Calculated properties

orthorhombic SrPt₅Si₃ (Cmcm); r2SCAN meta-GGA; mean interband ε2 from 800 to 2500 nm 28
orthorhombic Ca₆Au₅Sn (Immm); r2SCAN meta-GGA; mean Bader charge (Ca) 1.38 e; mean Bader charge (Au) -1.38 e; mean Bader charge (Sn) -1.38 e
YMg4Pd15 (P4/mmm), (115) surface; r2SCAN meta-GGA; surface energy 1.36 J/m²
PbCu4(AsO4)3 (P-1); HSE06 hybrid DFT; computed band gap 1.19 eV
monoclinic Mg₂C₃ (C2/m); DFT (PBEsol); mean distance from C to its nearest neighbour 1.328 Å
Na2Cu2Si4O11·2H2O (P-1); HSE06 hybrid DFT; computed least direct gap 4.69 eV
orthorhombic Ag₂GeSbSe₄ (Pmn2₁); r2SCAN+rVV10; states at Fermi level with spin-orbit coupling 0.41 per eV per atom
beta-GaO(OH) (Pmn21); r2SCAN + SOC; valence spin splitting 8 meV; conduction spin splitting 0.00 meV
cubic HfRhAs (F-43m), on the lattice of TiRhAs; HLE17; computed smallest direct gap 1.126 eV
trigonal La₂Au₆Sn (P-3m1); r2SCAN meta-GGA; colour CIELAB (L*) 82; colour CIELAB (a*) -2; colour CIELAB (b*) 6; colour CIELAB (C*) 6
monoclinic Ca₅MnO₆ (C2/m), (201) slab, top layer a half-occupied layer of Mn, then O; r2SCAN+U; surface energy 0.97 J/m²
B1 MgO(100) covered by tetragonal CuAl₂(101); r2SCAN+rVV10 with HSE06 band edges (remark: this method failed a lab check: a barrier's change between two metals on one substrate); electron barrier 2.65 eV; hole barrier 4.05 eV
NaCrF4 (P21/c); HSE06 hybrid DFT; sizes of the largest moments within atomic spheres (Cr) 2.39 μB
Li2Si2O5 (Ccc2); r2SCAN meta-GGA; static dielectric constant 4.9
monoclinic CaPt₂InSn (P2₁/m); r2SCAN meta-GGA; formation energy -0.81 eV per atom
tetragonal LaSc₂Pt₂ (I4/mmm); r2SCAN meta-GGA; reflectance (450 nm) 36 %; reflectance (550 nm) 53 %; reflectance (633 nm) 54 %; reflectance (650 nm) 56 %
rhombohedral Ba₂AgAl (R3m); r2SCAN+rVV10; interband ε2 (0.5 eV) 49; interband ε2 (0.75 eV) 32; interband ε2 (1 eV) 34; interband ε2 (1.25 eV) 25; interband ε2 (1.5 eV) 17; interband ε2 (2 eV) 7.5
Ti2NiP (P21/m); r2SCAN meta-GGA; formation energy -0.95 eV per atom
rhombohedral Rb₂Sn(IO₃)₆ (R-3); r2SCAN meta-GGA; electronic permittivity 3.73; ionic permittivity 7.47; refractive index 1.93; birefringence 0.023; reflectance below the gap 0.101; electronic polarisability 50.4 Å³ per formula unit
orthorhombic BaGdCuTe₃ (Cmcm); r2SCAN+rVV10; computed band gap 0.78 eV
4H-SiC, P_Si–As_Si center; HSE06 hybrid DFT; binding energy (positive if they attract) (As_Si(+1) + P_Si(+1) → As_Si–P_Si(+2)) -0.46 eV; binding energy (positive if they attract) (As_Si(+1) + P_Si(+1) + 2 e⁻ → As_Si–P_Si(0)) 0.19 eV
Hg3ZnTe4 (Amm2), at 2 GPa; r2SCAN meta-GGA; volume 32.2 Å³ per atom
Zn5Cd3S2Se4Te2 (Cm); r2SCAN+rVV10 (remark: doubtful: it includes the strain energy of another functional's geometry); formation energy -0.70 eV per atom
monoclinic Zn₂VIO₇ (Pc); r2SCAN meta-GGA; refractive indices for light polarised (at θ = 7° from z and φ = 0° from x) 1.982; refractive indices for light polarised (along b) 2.090; refractive indices for light polarised (at θ = 83° from z and φ = 180° from x) 2.144
monoclinic Na₂Ge₃P₃ (C2/m); r2SCAN meta-GGA; elastic constant (C44) 18.5 GPa; elastic constant (C55) 21.4 GPa; elastic constant (C66) 21.0 GPa; elastic constant (C15) 2.7 GPa; elastic constant (C25) 6.7 GPa; elastic constant (C35) 10.9 GPa
tetragonal NbPt₂Zn (P4/mmm), (100) slab, top layer a half-occupied layer of Pt, then NbZn; r2SCAN meta-GGA; tensile surface stress averaged over directions 4.1 N/m
Mg2ZnBN3 (P63/mmc); SevenNet-0 (machine-learned potential); lowest optical phonon at the zone centre (negative if imaginary) 45.68 cm⁻¹
orthorhombic VNi₂B₄ (Immm); r2SCAN meta-GGA; bulk modulus 282 GPa
trigonal ordered AlSe₀.₅S₀.₅ (P3m1), on the lattice of Ga2SeS; BEEF-vdW; lowest optical phonon at the zone centre (negative if imaginary) 12.97 cm⁻¹
P-62m Pd2Ge(10-10) on F-43m GaAs(110); r2SCAN+rVV10 with HSE06 band edges (remark: this method failed a lab check: a barrier's change between two metals on one substrate); electron barrier 0.830 eV; hole barrier 0.476 eV
orthorhombic Y₂TaN₃O (Immm), at 5 GPa; vdW-DF3-opt1; volume 13.2 Å³ per atom
Ge/Si₁₋ₓGeₓ (x = 0.4375) heterojunction, (110) orientation, at the in-plane lattice constant of Ge; HSE06 + SOC; electron barrier from the first layer into the second -0.186 eV; hole barrier from the first layer into the second 0.345 eV; computed first layer's gap 0.716 eV; computed second layer's gap 0.875 eV